- CaSb2F8 (space group C2/m): r2SCAN+rVV10 intralayer electron effective mass 1.3 m_e, m*_DOS (electrons) 0.90 m_e, effective density of states in the conduction band at room temperature 2.1e+19 per cm³, gap to the next-higher conduction band 0.41 eV, hole effective mass mh* 3.9 m_e, in-plane hole effective mass m*h,∥ 3.2 m_e
- LiSb2F7 (space group Pnma): r2SCAN+rVV10 intralayer electron effective mass 1.0 m_e, m*_DOS (electrons) 0.77 m_e, effective density of states in the conduction band at room temperature 1.7e+19 per cm³, gap to the next-higher conduction band 0.19 eV, hole effective mass mh* 2.5 m_e, in-plane hole effective mass m*h,∥ 7.5 m_e
- beta-tin(II) selenide: r2SCAN+rVV10 intralayer electron effective mass 0.99 m_e, m*_DOS (electrons) 0.45 m_e, effective density of states in the conduction band at room temperature 7.5e+18 per cm³, gap to the next-higher conduction band 2.53 eV, hole effective mass mh* 0.12 m_e, in-plane hole effective mass m*h,∥ 0.087 m_e; vs experiment: SnSe (orthorhombic, distorted NaCl, Pnma): hole mass = 0.15 m_e
- CsH₂F (space group No. 59): r2SCAN+rVV10 intralayer electron effective mass 0.72 m_e, m*_DOS (electrons) 1.4 m_e, effective density of states in the conduction band at room temperature 4e+19 per cm³, gap to the next-higher conduction band 0.00 eV, hole effective mass mh* 2.0 m_e, in-plane hole effective mass m*h,∥ 1.3 m_e